DFT results

AgBiCr2O6 (R3, #146), double counting: following, kelvin: 600
functional: PBEsol+DMFT at 600 K, paramagnetic
Eg (DMFT, paramagnetic): 0.0 eV
largest dynamically screened local magnetic moment along a single axis in the paramagnetic phase (DMFT): 2.6 Bohr magnetons
largest equal-time local moment along one axis in DMFT: 2.88 Bohr magnetons

RaPbO3 (Imma, #74)
functional: r2SCAN
decomposition energy per O2 released: 2.15 eV per molecule
mass loss as O2 in the first decomposition step: 1.4 %